First-principles data

Calculations on tetragonal EuPtGe₃ in I4mm, tetragonal with DFT (r2SCAN) yield a unit cell volume (10 atoms) of 201.0 Å³ and a volume per atom of 20.10 Å³. Calculations on trigonal Ge₃Si in P3m1, trigonal with GFN1-xTB (tight binding) yield a unit cell volume of 189.0 Å³ and a number of formula units Z of 2. With r2SCAN+rVV10, we obtain for NaTiO(PO4) in P21/c a unit cell volume (32 atoms) of 355.8 Å³. Calculations on monoclinic Ga₂GeTe₄ in C2/m, monoclinic with hybrid DFT (HSE06) (remark: doubtful: this method may have relaxed the cell to another structure than the given one) yield a unit cell volume (14 atoms) of 440.4 Å³. Calculations on rhombohedral Cs₂InBiI₆ in R-3, rhombohedral with r2SCAN+D3(BJ) yield a unit cell volume (hexagonal axes, 30 atoms) of 1440 Å³. With DFT (LDA), we obtain for trigonal In₄PAs₃ in P3m1, trigonal a unit cell volume (8 atoms) of 212.6 Å³ and a volume per atom of 26.57 Å³. Calculations on monoclinic CaBiS₂Cl in C2/m, monoclinic with hybrid DFT (HSE06) yield a unit cell volume of 541.0 Å³ and a number of formula units Z of 4. With DFT-PBEsol, we obtain for trigonal TaVCN in P3m1, trigonal a unit cell volume (4 atoms) of 39.93 Å³. With DFT (r2SCAN), we obtain for rhombohedral Sr₂BeSi in R3m, rhombohedral a unit cell volume (hexagonal axes, Z = 3) of 358.6 Å³. Calculations on rhombohedral Ti₅Ag₂C₃ in R-3m, rhombohedral with DFT-PBEsol yield a unit cell volume (hexagonal axes, 30 atoms) of 390.0 Å³. Calculations on Pb3O4 in P42/mbc with r2SCAN0 yield a unit cell volume (28 atoms) of 513.8 Å³ and a volume per atom of 18.35 Å³. Calculations on Hf2Ti2N in Cmmm with DFT (r2SCAN) yield a unit cell volume (Z = 2) of 165.7 Å³.